{"compound": "ordered In0.5Ga0.5Ni", "space_group": "P4/mmm, No. 123", "method": "WC", "unit cell volume (4 atoms) [Å³]": 54.00}
{"compound": "Ba3SnTe", "space_group": "Pnma", "method": "r2SCAN", "unit cell volume [Å³]": 983.2, "number of atoms in the cell": 20}
{"compound": "Pd2GeO6", "space_group": "C2/m, No. 12", "method": "r²SCAN+rVV10", "unit cell volume (18 atoms) [Å³]": 200.9, "volume per atom [Å³]": 11.16}
{"compound": "CsPbAsO4", "space_group": "C2, No. 5", "method": "r2SCAN", "unit cell volume (Z = 2) [Å³]": 341.5, "volume per atom [Å³]": 24.39}
{"compound": "Tl3AsSe3", "space_group": "R3m, No. 160", "method": "PBE", "unit cell volume (hexagonal axes, 21 atoms) [Å³]": 660.4}
{"compound": "Ca3SiS", "space_group": "P3m1, No. 156", "method": "revPBE", "unit cell volume [Å³]": 154.7, "number of atoms in the cell": 5, "volume per atom [Å³]": 30.93}
{"compound": "La2CoNiO6", "space_group": "R-3, No. 148", "method": "r2SCAN", "unit cell volume (hexagonal axes, 30 atoms) [Å³]": 340.3}
{"compound": "W7Ta", "space_group": "Pm-3, No. 200", "method": "GFN1-xTB (tight binding)", "unit cell volume [Å³]": 138.4, "number of atoms in the cell": 8}
{"compound": "CaMnO2", "space_group": "Fd-3m, No. 227", "method": "r²SCAN+rVV10", "unit cell volume [Å³]": 771.2, "number of atoms in the cell": 64, "volume per atom [Å³]": 12.05}
{"compound": "Sc4AsS4", "space_group": "C2/m", "method": "HSEsol", "unit cell volume [Å³]": 354.9, "number of atoms in the cell": 18}
{"compound": "BaCN2", "space_group": "R-3m, No. 166", "method": "HSE06", "unit cell volume (hexagonal axes) [Å³]": 245.4, "number of formula units Z": 3}
{"compound": "NiGaSi2O6", "space_group": "R3", "method": "vdW-DF2", "unit cell volume (hexagonal axes) [Å³]": 304.0, "number of formula units Z": 3}
{"compound": "Mo5As4", "space_group": "I4/m, No. 87", "method": "r2SCAN", "unit cell volume (18 atoms) [Å³]": 304.9}
{"compound": "Ti3AlO", "space_group": "Cmcm", "method": "r2SCAN", "unit cell volume [Å³]": 274.0, "number of atoms in the cell": 20}
{"compound": "YAuAgIn", "space_group": "F-43m, No. 216", "method": "PBEsol", "unit cell volume [Å³]": 325.1, "number of atoms in the cell": 16}
{"compound": "NaLi2CuS2", "space_group": "P-6m2, No. 187", "method": "PBE", "unit cell volume [Å³]": 95.94, "number of atoms in the cell": 6}
{"compound": "La3ScN", "space_group": "Pm-3m", "method": "PBEsol", "unit cell volume [Å³]": 132.1, "number of formula units Z": 1}
{"compound": "Cs4RbCuSb2", "space_group": "R-3m, No. 166", "method": "r²SCAN+rVV10", "unit cell volume (hexagonal axes, Z = 3) [Å³]": 1023}
{"compound": "Co2RhPt", "space_group": "P3m1, No. 156", "method": "PBE", "unit cell volume (Z = 2) [Å³]": 105.8}
{"compound": "CdPbSeTe", "space_group": "P3m1", "method": "MACE-MPA-0+D3(BJ) (machine-learned potential)", "unit cell volume (Z = 1) [Å³]": 150.1, "volume per atom [Å³]": 37.52}
{"compound": "CsBaI3", "space_group": "Pnma, No. 62", "method": "PBEsol", "unit cell volume (Z = 4) [Å³]": 957.2, "volume per atom [Å³]": 47.86}
{"compound": "HgAlInS2Te2", "space_group": "C2, No. 5", "method": "WC", "unit cell volume (14 atoms) [Å³]": 398.7}
{"compound": "HfTi3S8", "space_group": "R-3m, No. 166", "method": "r2SCAN", "unit cell volume (hexagonal axes) [Å³]": 738.7, "number of formula units Z": 3}
{"compound": "CaPtGa4", "space_group": "Cmcm, No. 63", "method": "r2SCAN", "unit cell volume (24 atoms) [Å³]": 442.8, "volume per atom [Å³]": 18.45}